Computed values

## Ba3Pt7In2 (R-3m)
r²SCAN results
DOS(EF) (with SOC): 0.45 per eV per atom

## TlCu6O8Br (Fm-3m)
r²SCAN results
DOS(EF) (with SOC): 0.16 per eV per atom

## Ir4Zn3Ga (I4/mmm)
r²SCAN results
DOS(EF) (with SOC): 0.44 per eV per atom

## Sc6Pt2Ga (Immm)
r²SCAN results
DOS(EF) (with SOC): 0.71 per eV per atom

## Ta2RhTe6 (C2/m)
r2SCAN+rVV10 results
DOS(EF) (with SOC): 0.43 per eV per atom

## BaHf4Te8 (R-3m)
r2SCAN+rVV10 results
DOS(EF) (with SOC): 0.34 per eV per atom

## Sr2Au4ZnGa3 (P-4m2)
r²SCAN results
DOS(EF) (with SOC): 0.49 per eV per atom

## PuWC2 (Pnma)
r²SCAN results
DOS(EF) (with SOC): 0.32 per eV per atom

## TlCu2InS4 (I-4)
r²SCAN results
DOS(EF) (with SOC): 0.00 per eV per atom

## Mn3Te2Se4 (P3m1)
r2SCAN+rVV10 results
DOS(EF) (with SOC): 0.34 per eV per atom

## Ir3Ge2 (Cmcm)
r²SCAN results
DOS(EF) (with SOC): 0.33 per eV per atom

## Hf2Fe2Zn (Immm)
r²SCAN results
DOS(EF) (with SOC): 0.78 per eV per atom
cohesive energy with SOC: 4.62 eV/atom

## NdOs2Si2 (I4/mmm)
r²SCAN results
DOS(EF) (with SOC): 0.48 per eV per atom

## Hf6MoFe5 (Cmmm)
r²SCAN results
DOS(EF) (with SOC): 0.61 per eV per atom

## La5RhAu2 (Pbam)
r²SCAN results
DOS(EF) (with SOC): 0.97 per eV per atom

## HfPd2Au6 (C2/m)
r²SCAN results
DOS(EF) (with SOC): 0.32 per eV per atom

## PtAg4Zn5 (P4/mmm)
r²SCAN results
DOS(EF) (with SOC): 0.26 per eV per atom

## K2TlCu2Cl6 (P-1)
r2SCAN+rVV10 results
DOS(EF) (with SOC): 0.43 per eV per atom

## MnAu5Al (P4/mmm)
r²SCAN results
DOS(EF) (with SOC): 0.32 per eV per atom

## In5GaBi (P4/mmm)
r²SCAN results
DOS(EF) (with SOC): 0.51 per eV per atom

## Ni5Cu2Sb (I4/mmm)
r²SCAN results
DOS(EF) (with SOC): 0.64 per eV per atom

## NbWFe4 (P-3m1)
r²SCAN results
DOS(EF) (with SOC): 0.80 per eV per atom
cohesive energy with SOC: 5.34 eV/atom

## Hf4AuPN2 (P-6m2)
r²SCAN results
DOS(EF) (with SOC): 0.26 per eV per atom

## half-Heusler HoPtBi
r²SCAN results
DOS(EF) (with SOC): 0.03 per eV per atom

## La3RhSb (Pnma)
r2SCAN+rVV10 results
DOS(EF) (with SOC): 0.81 per eV per atom

## Ba4LaPu3O12 (Im-3m)
r²SCAN results
DOS(EF) (with SOC): 0.76 per eV per atom

## Ag3Au4Sn2 (P-1)
r²SCAN results
DOS(EF) (with SOC): 0.23 per eV per atom

## Ca2Sc2Bi2As (I4/mmm)
r2SCAN+rVV10 results
DOS(EF) (with SOC): 0.67 per eV per atom

## Pt5ZnGa2 (Cmmm)
r²SCAN results
DOS(EF) (with SOC): 0.16 per eV per atom

## La2TiPt4Si3 (P-4m2)
r²SCAN results
DOS(EF) (with SOC): 0.55 per eV per atom
cohesive energy with SOC: 5.84 eV/atom

## TaW5 (C2/m)
r²SCAN results
DOS(EF) (with SOC): 0.32 per eV per atom
cohesive energy with SOC: 7.66 eV/atom

## LiBaPt2Sn2 (P-3m1)
r²SCAN results
DOS(EF) (with SOC): 0.52 per eV per atom